Within a hydrogen-like model (on r2SCAN's band mass), the Alᵢ defect in Ag₂CuPSe₄ [I4̄] (remark: a hydrogen-like estimate) is found to have a donor ionization energy of 0.01 eV.

The Mg(Y) defect in scheelite-type YVO₄ [I4₁/a] was studied in r2SCAN, against HSE06's band edges, where its donor ionization energy equals 3.46 eV, its defect acceptor level above the valence band edge equals 0.94 eV and its ionisation energy of the defect's deepest level with respect to the closer band edge equals 0.94 eV.

The Mn(Ti) defect in tetragonal perovskite BaTiO₃ was studied in r2SCAN, against HSE06's band edges, where its donor ionization energy equals 2.73 eV and its ionisation energy of the defect's deepest level with respect to the closer band edge equals 1.12 eV.

The Nb(W) defect in WN₂ [P6₄22] was studied in r2SCAN, against HSE06's band edges, where its donor ionization energy equals 1.11 eV, its ionisation energy of the defect's deepest level with respect to the closer band edge equals 0.48 eV and its depth of the impurity acceptor level above the top of the valence band equals 0.48 eV.

Within r2SCAN, against HSE06's band edges, the Hᵢ defect in Ca₂MgSn₃Te₆ [P3̄m1] is found to have a donor ionization energy of 0.93 eV, a defect acceptor level above the valence band edge of 0.19 eV, an ionisation energy of the defect's deepest level with respect to the closer band edge of 0.19 eV and a H⁺ interstitial formation energy at the valence band edge of 1.69 eV.

Within r2SCAN, against HSE06's band edges, Au on Ge's site in ZnBeGe2N4 [I-4] is found to have a donor ionization energy of 3.01 eV, a defect acceptor level above the valence band edge of 1.52 eV and an ionisation energy of the defect's deepest level with respect to the closer band edge of 1.52 eV.

Within r2SCAN+rVV10, against HSE06's band edges, the Sn(Sc) defect in Sc₂GeTe₄ [C2/m] is found to have a donor ionization energy of 0.57 eV, a defect acceptor level above the valence band edge of 0.29 eV and an ionisation energy of the defect's deepest level with respect to the closer band edge of 0.29 eV.

The Cuᵢ defect in SrCaMgP₂ [Cmc2₁] was studied in a hydrogen-like model (on r2SCAN+rVV10's band mass) (remark: a hydrogen-like estimate), where its donor ionization energy equals 0.02 eV and its ionisation energy of the defect's deepest level with respect to the closer band edge equals 0.02 eV.